According to r2SCAN, tetragonal magnesium tungstate (MgWO4) [I4_1/a] has a total magnetic moment of 0.00 μB per formula unit.
At the r2SCAN+rVV10 level, ThSiO4 [P21/c] shows a total magnetic moment of 0.00 μB per formula unit.
At the HSEsol level, MnPSe3 [R-3] (remark: in its own antiferromagnetic order) shows a total magnetic moment of 0.00 μB per formula unit.
At the r2SCAN level, cubic Lu2CdO4 [Fd-3m] shows a total magnetic moment of 0.00 μB per formula unit.
According to r2SCAN+U, GdCr3(BO3)4 [R32] has a total magnetic moment of 16.0 μB per formula unit.
At the r2SCAN level, Ba3Ag3Au2 [Cmcm] shows a total magnetic moment of 0.00 μB per formula unit.
At the HSE06 level, trigonal LiGa7N7H [P3m1] shows a total magnetic moment of 0.00 μB per formula unit.
At the r2SCAN level, trigonal Be3AlN3 [P-31m] shows a total magnetic moment of 0.00 μB per formula unit.